DFT results

According to DFT (r2SCAN), SnIn₂ZnBa (I4mm) has a ħω_ph at 50% of cumulative ρ(77 K) of 7.6 meV.
According to PBEsol+SOC, Ga₂AuPtLa (P4/nmm) has a ħω_ph at 50% of cumulative ρ(77 K) of 6.5 meV.
At the DFT (r2SCAN) level, Zr3Al2 (P42/mnm) shows a ħω_ph at 50% of cumulative ρ(77 K) of 11 meV.
According to DFT (r2SCAN), ZrHfC₂ (P4/mmm) has a ħω_ph at 50% of cumulative ρ(77 K) of 18 meV.
According to DFT (r2SCAN), Al₂MgSi₂ (P3̄m1) has a ħω_ph at 50% of cumulative ρ(77 K) of 13 meV.
According to DFT (r2SCAN), CaRu2P2 (I4/mmm) has a ħω_ph at 50% of cumulative ρ(77 K) of 12 meV.
According to DFT (r2SCAN), Zn₄AgMg (F4̄3m) has a ħω_ph at 50% of cumulative ρ(77 K) of 9.8 meV.
At the DFT (r2SCAN) level, YZr2N3 (I4/mmm) shows a ħω_ph at 50% of cumulative ρ(77 K) of 18 meV.
At the DFT (r2SCAN) level, InPdDy (P6̄2m) shows a ħω_ph at 50% of cumulative ρ(77 K) of 9.5 meV.
At the DFT (r2SCAN) level, Zn₄La (Cmcm) shows a ħω_ph at 50% of cumulative ρ(77 K) of 9.5 meV.
According to PBEsol+SOC, La2Au3GaAl4 (P-4m2) has a ħω_ph at 50% of cumulative ρ(77 K) of 9.3 meV.
At the DFT (r2SCAN) level, Ir₂TbSi₂ (I4/mmm) shows a ħω_ph at 50% of cumulative ρ(77 K) of 13 meV.